AsZr (P6₃/mmc) / a learned potential, quasi-harmonic to first order, on a structure that the potential relaxed and DFT didn't / mean linear thermal expansivity at room temperature calculated with a machine-learned force field (MLFF) 7.7 ×10⁻⁶ K⁻¹ / MLIP-predicted mean CLTE, 300 K to 1000 K 8.1 ×10⁻⁶ K⁻¹ / average Grüneisen parameter at room temperature from a machine-learning potential 1.57 / thermal pressure coefficient αK_T at room temperature (MLIP) 3.02 MPa/K / lattice thermal expansion coefficient (1/a)(da/dT) at room temperature with an ML potential 7.9 ×10⁻⁶ K⁻¹ / linear thermal expansion coefficient along the b axis at room temperature from a machine-learned potential 7.9 ×10⁻⁶ K⁻¹
LiCu2Ga4 (P4/mmm) / a learned potential, quasi-harmonic to first order, on a structure that the potential relaxed and DFT didn't / mean linear thermal expansivity at room temperature calculated with a machine-learned force field (MLFF) 22.9 ×10⁻⁶ K⁻¹ / average Grüneisen parameter at room temperature from a machine-learning potential 1.81 / thermal pressure coefficient αK_T at room temperature (MLIP) 4.71 MPa/K / lattice thermal expansion coefficient (1/a)(da/dT) at room temperature with an ML potential 26.1 ×10⁻⁶ K⁻¹ / linear thermal expansion coefficient along the b axis at room temperature from a machine-learned potential 26.1 ×10⁻⁶ K⁻¹ / α_c (300 K, MLIP) 16.6 ×10⁻⁶ K⁻¹
MnNi₃O₄ (R3̄m) / a learned potential, quasi-harmonic to first order, on a structure that the potential relaxed and DFT didn't / mean linear thermal expansivity at room temperature calculated with a machine-learned force field (MLFF) 10.0 ×10⁻⁶ K⁻¹ / MLIP-predicted mean CLTE, 300 K to 1000 K 11.6 ×10⁻⁶ K⁻¹ / average Grüneisen parameter at room temperature from a machine-learning potential 1.64 / thermal pressure coefficient αK_T at room temperature (MLIP) 5.88 MPa/K / lattice thermal expansion coefficient (1/a)(da/dT) at room temperature with an ML potential 9.8 ×10⁻⁶ K⁻¹ / linear thermal expansion coefficient along the b axis at room temperature from a machine-learned potential 9.8 ×10⁻⁶ K⁻¹
F₄MgNi (Cmmm) / PET-OMat, quasi-harmonic to first order (on a structure that the potential relaxed and DFT didn't) / mean linear thermal expansivity at room temperature calculated with a machine-learned force field (MLFF) 11.4 ×10⁻⁶ K⁻¹ / MLIP-predicted mean CLTE, 300 K to 1000 K 13.5 ×10⁻⁶ K⁻¹ / average Grüneisen parameter at room temperature from a machine-learning potential 1.07 / lattice thermal expansion coefficient (1/a)(da/dT) at room temperature with an ML potential 17.0 ×10⁻⁶ K⁻¹ / linear thermal expansion coefficient along the b axis at room temperature from a machine-learned potential 17.3 ×10⁻⁶ K⁻¹ / α_c (300 K, MLIP) -0.3 ×10⁻⁶ K⁻¹
NPb₃Zr₅ (P6₃/mcm) / a learned potential, quasi-harmonic to first order, on a structure that the potential relaxed and DFT didn't / mean linear thermal expansivity at room temperature calculated with a machine-learned force field (MLFF) 9.8 ×10⁻⁶ K⁻¹ / MLIP-predicted mean CLTE, 300 K to 1000 K 10.2 ×10⁻⁶ K⁻¹ / average Grüneisen parameter at room temperature from a machine-learning potential 1.87 / thermal pressure coefficient αK_T at room temperature (MLIP) 3.60 MPa/K / lattice thermal expansion coefficient (1/a)(da/dT) at room temperature with an ML potential 7.3 ×10⁻⁶ K⁻¹ / linear thermal expansion coefficient along the b axis at room temperature from a machine-learned potential 7.3 ×10⁻⁶ K⁻¹
Ce3Te4 (I-43d) / a learned potential, quasi-harmonic to first order, on a structure that the potential relaxed and DFT didn't / mean linear thermal expansivity at room temperature calculated with a machine-learned force field (MLFF) 14.4 ×10⁻⁶ K⁻¹ / MLIP-predicted mean CLTE, 300 K to 1000 K 14.6 ×10⁻⁶ K⁻¹ / average Grüneisen parameter at room temperature from a machine-learning potential 1.89 / thermal pressure coefficient αK_T at room temperature (MLIP) 2.51 MPa/K / lattice thermal expansion coefficient (1/a)(da/dT) at room temperature with an ML potential 14.4 ×10⁻⁶ K⁻¹ / linear thermal expansion coefficient along the b axis at room temperature from a machine-learned potential 14.4 ×10⁻⁶ K⁻¹
NbSiZr (I4/mmm) / PET-OMAD, quasi-harmonic to first order (on a structure that the potential relaxed and DFT didn't) / mean linear thermal expansivity at room temperature calculated with a machine-learned force field (MLFF) 7.7 ×10⁻⁶ K⁻¹ / MLIP-predicted mean CLTE, 300 K to 1000 K 8.3 ×10⁻⁶ K⁻¹ / average Grüneisen parameter at room temperature from a machine-learning potential 1.51 / lattice thermal expansion coefficient (1/a)(da/dT) at room temperature with an ML potential 8.9 ×10⁻⁶ K⁻¹ / linear thermal expansion coefficient along the b axis at room temperature from a machine-learned potential 8.9 ×10⁻⁶ K⁻¹ / α_c (300 K, MLIP) 5.3 ×10⁻⁶ K⁻¹